First-principles data

formula & space group & functional & result \\
\hline
Fr$_2$NbBr$_4$Cl$_2$ & I4/mmm, No. 139 & r²SCAN+rVV10 & average Bader charge of Fr 0.87 e; average Bader charge of Nb 2.06 e; average Bader charge of Br -0.63 e; average Bader charge of Cl -0.64 e \\
La$_4$Ru$_2$Pd & Fdd2, No. 43 & r2SCAN & electric field gradient V$_{zz}$ at Ru -10.5 ×10²¹ V/m²; η of the EFG at Ru 0.29; Ru quadrupolar coupling magnitude 117 MHz; frequency of the uppermost Ru NQR line 34.6 MHz; electric field gradient V$_{zz}$ at Pd -6.50 ×10²¹ V/m²; η of the EFG at Pd 0.71 \\